Computed values

r2SCAN+rVV10 predicts that amorphous Si oxynitride with 59% N (remark: a learned potential made the glass) has a phonon heat capacity Cv(100 K) in the harmonic approximation of 0.188 kJ/(kg K), a phonon heat capacity Cv(150 K) in the harmonic approximation of 0.340 kJ/(kg K), a phonon heat capacity Cv(200 K) in the harmonic approximation of 0.478 kJ/(kg K), a phonon heat capacity Cv(250 K) in the harmonic approximation of 0.599 kJ/(kg K), a phonon heat capacity Cv(300 K) in the harmonic approximation of 0.702 kJ/(kg K) and a phonon heat capacity Cv(400 K) in the harmonic approximation of 0.857 kJ/(kg K).
r2SCAN+rVV10 gives a-Si0.82N0.18 (density 2.577 g/cm³) (remark: a learned potential made the glass) a phonon heat capacity Cv(100 K) in the harmonic approximation of 0.261 kJ/(kg K), a phonon heat capacity Cv(150 K) in the harmonic approximation of 0.425 kJ/(kg K), a phonon heat capacity Cv(200 K) in the harmonic approximation of 0.553 kJ/(kg K), a phonon heat capacity Cv(250 K) in the harmonic approximation of 0.648 kJ/(kg K), a phonon heat capacity Cv(300 K) in the harmonic approximation of 0.717 kJ/(kg K) and a phonon heat capacity Cv(400 K) in the harmonic approximation of 0.806 kJ/(kg K).
r²SCAN predicts that Fe67Ni5P18Si10 amorphous alloy (remark: a learned potential made the glass) has a phonon heat capacity Cv(100 K) in the harmonic approximation of 0.251 kJ/(kg K), a phonon heat capacity Cv(150 K) in the harmonic approximation of 0.350 kJ/(kg K), a phonon heat capacity Cv(200 K) in the harmonic approximation of 0.405 kJ/(kg K), a phonon heat capacity Cv(250 K) in the harmonic approximation of 0.438 kJ/(kg K), a phonon heat capacity Cv(300 K) in the harmonic approximation of 0.458 kJ/(kg K) and a phonon heat capacity Cv(400 K) in the harmonic approximation of 0.480 kJ/(kg K).
r²SCAN gives B26Co53Fe21 amorphous alloy (remark: a learned potential made the glass) a phonon heat capacity Cv(500 K) in the harmonic approximation of 0.511 kJ/(kg K) and a phonon heat capacity Cv(600 K) in the harmonic approximation of 0.521 kJ/(kg K).
r2SCAN+rVV10 gives a-Al0.41Si0.32Ba0.27OxNy (N/(N+O) = 0.19) (remark: a learned potential made the glass) a phonon heat capacity Cv(500 K) in the harmonic approximation of 0.633 kJ/(kg K) and a phonon heat capacity Cv(600 K) in the harmonic approximation of 0.665 kJ/(kg K).
r2SCAN+rVV10 gives a-La0.5Ta0.5O2 (remark: a learned potential made the glass) a phonon heat capacity Cv(500 K) in the harmonic approximation of 0.352 kJ/(kg K) and a phonon heat capacity Cv(600 K) in the harmonic approximation of 0.362 kJ/(kg K).
r²SCAN gives Mo24W76 amorphous alloy (remark: a learned potential made the glass; some cells are partly ordered) a phonon heat capacity Cv(500 K) in the harmonic approximation of 0.151 kJ/(kg K) and a phonon heat capacity Cv(600 K) in the harmonic approximation of 0.152 kJ/(kg K).
r2SCAN+rVV10 predicts that amorphous Si40Y32Al28 oxynitride with 13% N (remark: a learned potential made the glass) has a phonon heat capacity Cv(100 K) in the harmonic approximation of 0.217 kJ/(kg K), a phonon heat capacity Cv(150 K) in the harmonic approximation of 0.342 kJ/(kg K), a phonon heat capacity Cv(200 K) in the harmonic approximation of 0.444 kJ/(kg K), a phonon heat capacity Cv(250 K) in the harmonic approximation of 0.527 kJ/(kg K), a phonon heat capacity Cv(300 K) in the harmonic approximation of 0.592 kJ/(kg K) and a phonon heat capacity Cv(400 K) in the harmonic approximation of 0.685 kJ/(kg K).
r2SCAN+rVV10 predicts that a-Sb21Si15Te64 (remark: a learned potential made the glass) has a phonon heat capacity Cv(500 K) in the harmonic approximation of 0.220 kJ/(kg K) and a phonon heat capacity Cv(600 K) in the harmonic approximation of 0.221 kJ/(kg K).
r2SCAN+rVV10 predicts that a-Al0.36Na0.31Si0.17Zr0.16O1.355 (remark: a learned potential made the glass) has a phonon heat capacity Cv(100 K) in the harmonic approximation of 0.289 kJ/(kg K), a phonon heat capacity Cv(150 K) in the harmonic approximation of 0.434 kJ/(kg K), a phonon heat capacity Cv(200 K) in the harmonic approximation of 0.549 kJ/(kg K), a phonon heat capacity Cv(250 K) in the harmonic approximation of 0.638 kJ/(kg K), a phonon heat capacity Cv(300 K) in the harmonic approximation of 0.709 kJ/(kg K) and a phonon heat capacity Cv(400 K) in the harmonic approximation of 0.806 kJ/(kg K).
r2SCAN+rVV10 predicts that amorphous B37Si32Y31 oxide (remark: a learned potential made the glass) has a phonon heat capacity Cv(500 K) in the harmonic approximation of 0.783 kJ/(kg K) and a phonon heat capacity Cv(600 K) in the harmonic approximation of 0.831 kJ/(kg K).
r2SCAN+rVV10 gives a-Al0.62Si0.38OxNy (N/(N+O) = 0.43) (remark: a learned potential made the glass) a phonon heat capacity Cv(100 K) in the harmonic approximation of 0.209 kJ/(kg K), a phonon heat capacity Cv(150 K) in the harmonic approximation of 0.373 kJ/(kg K), a phonon heat capacity Cv(200 K) in the harmonic approximation of 0.520 kJ/(kg K), a phonon heat capacity Cv(250 K) in the harmonic approximation of 0.645 kJ/(kg K), a phonon heat capacity Cv(300 K) in the harmonic approximation of 0.748 kJ/(kg K) and a phonon heat capacity Cv(400 K) in the harmonic approximation of 0.896 kJ/(kg K).
r2SCAN+rVV10 gives a-Hf0.78Y0.22OxNy (N/(N+O) = 0.47) (remark: a learned potential made the glass) a phonon heat capacity Cv(100 K) in the harmonic approximation of 0.119 kJ/(kg K), a phonon heat capacity Cv(150 K) in the harmonic approximation of 0.172 kJ/(kg K), a phonon heat capacity Cv(200 K) in the harmonic approximation of 0.213 kJ/(kg K), a phonon heat capacity Cv(250 K) in the harmonic approximation of 0.244 kJ/(kg K), a phonon heat capacity Cv(300 K) in the harmonic approximation of 0.266 kJ/(kg K) and a phonon heat capacity Cv(400 K) in the harmonic approximation of 0.295 kJ/(kg K).
r2SCAN+rVV10 predicts that a-As21Ge28Se51 (remark: a learned potential made the glass) has a phonon heat capacity Cv(100 K) in the harmonic approximation of 0.220 kJ/(kg K), a phonon heat capacity Cv(150 K) in the harmonic approximation of 0.267 kJ/(kg K), a phonon heat capacity Cv(200 K) in the harmonic approximation of 0.289 kJ/(kg K), a phonon heat capacity Cv(250 K) in the harmonic approximation of 0.302 kJ/(kg K), a phonon heat capacity Cv(300 K) in the harmonic approximation of 0.309 kJ/(kg K) and a phonon heat capacity Cv(400 K) in the harmonic approximation of 0.316 kJ/(kg K).
r2SCAN+rVV10 gives a-(PbO)0.75(Ga2O3)0.25 (remark: a learned potential made the glass) a phonon heat capacity Cv(500 K) in the harmonic approximation of 0.296 kJ/(kg K) and a phonon heat capacity Cv(600 K) in the harmonic approximation of 0.302 kJ/(kg K).
r2SCAN+rVV10 gives amorphous Si87B13 oxynitride with 31% N (remark: a learned potential made the glass; the cells have voids) a phonon heat capacity Cv(100 K) in the harmonic approximation of 0.229 kJ/(kg K), a phonon heat capacity Cv(150 K) in the harmonic approximation of 0.382 kJ/(kg K), a phonon heat capacity Cv(200 K) in the harmonic approximation of 0.517 kJ/(kg K), a phonon heat capacity Cv(250 K) in the harmonic approximation of 0.633 kJ/(kg K), a phonon heat capacity Cv(300 K) in the harmonic approximation of 0.733 kJ/(kg K) and a phonon heat capacity Cv(400 K) in the harmonic approximation of 0.886 kJ/(kg K).